crystal & symmetry & system & theory & remark & result \\
\hline
MAX-phase Ti₂AlN(0001) deposited on cubic Mo₃Ge(100) & - & - & r²SCAN+rVV10 & - & W_sep 4.91 J/m2; shortest interfacial contact distance 2.62 Å; CPD 0.28 eV \\
Mg(0001)–B-ended Ta₂B(001) (CuAl2 type) interface & - & - & r²SCAN+rVV10 & - & W_sep 2.45 J/m2; Wad (capped at 2γ_metal) 1.33 J/m2; wetting angle θ 0 °; interface distance d_int 1.68 Å \\
N₂S₃O₂ & C2/c & - & r²SCAN+rVV10 & - & Vzz(N) -6.67 ×10²¹ V/m²; nitrogen electric field gradient (EFG) asymmetry parameter 0.46; N quadrupolar coupling constant CQ (absolute value) 3.30 MHz; highest-frequency N NQR line 2.85 MHz; Vzz(O) -10.4 ×10²¹ V/m²; oxygen electric field gradient (EFG) asymmetry parameter 0.74 \\
RhAuCl₄ & C2/c & - & r²SCAN+rVV10 & - & electron effective mass m* 5.50 mₑ \\
SnSi₉ & I-4 & on the lattice of GeSi9 & PET-OMAD-S (machine-learned potential) & - & lowest q = 0 optical phonon frequency ν_opt (minus sign if imaginary) 108.5 cm⁻¹ \\
Na₆OTe₂ & Fm-3m & - & PBEsol & - & lowest q = 0 optical phonon frequency ν_opt (minus sign if imaginary) 27.36 cm⁻¹; linear birefringence (e-ray index minus o-ray index) 0.000 \\
CdBeTe2 & Pna21 & (110) surface & r²SCAN+rVV10 & - & surface energy 0.42 J/m2 \\
Ti₂NpK₃Te₆ & C2/m & - & r²SCAN+rVV10 & - & minimum Ti–Te interatomic distance 2.87 Å; minimum Np–Te interatomic distance 3.12 Å; minimum K–Te interatomic distance 3.36 Å \\
Mo₂ScCsO₈ & P-3m1 & O self-interstitial (Oᵢ) & r²SCAN with HSE06 band edges & - & trap level Et − Ev (1-/2-) 3.52 eV; trap depth Ec − Et (1-/2-) 1.69 eV \\
NH4La(SO4)2 & P21/m & holes & r²SCAN+SOC & The holes are so heavy that they may hop rather than move in bands, which the calculation assumes & highest power factor normalised by the relaxation time at 600 K 8.9 ×10¹⁰ W/(m K² s); highest power factor normalised by the relaxation time at 900 K 9.5 ×10¹⁰ W/(m K² s) \\
NpMg₃Rb₂F₁₂ & R-3m & - & r²SCAN & - & energy above the hull (EAH) 54 meV per atom; cohesive energy 4.87 eV/atom; theoretical density 4.55 g cm⁻³; spin-orbit-corrected formation energy per atom -3.674 eV/atom \\
AlPd₂La & P6₃/mmc & - & r²SCAN & - & optical absorption per unit volume of a small spherical particle in water between 400 and 700 nm 24 μm²/μm³; optical absorption per unit volume of a small spherical particle in water between 700 and 1350 nm 6.5 μm²/μm³ \\
Pd₈Pt₄TiZr₃ & I4/mmm & - & HSE06 & - & E_f -1.02 eV/atom \\
C20H30N10P2PtS2 & P-1 & - & r²SCAN+rVV10 & - & single-crystal elastic constant C44 5.5 GPa; single-crystal elastic constant C55 4.9 GPa; single-crystal elastic constant C66 11.6 GPa; single-crystal elastic constant C14 -1.9 GPa; single-crystal elastic constant C15 1.3 GPa; single-crystal elastic constant C16 -0.1 GPa \\
RuNaCsBr₆ & C2 & - & r²SCAN+rVV10 & - & separation of the two highest valence bands in the VBM spin channel 0.51 eV \\
Pd₅Ru & P-62m & - & LDA & doubtful: it includes the strain energy of another functional's geometry & E_f 0.17 eV/atom \\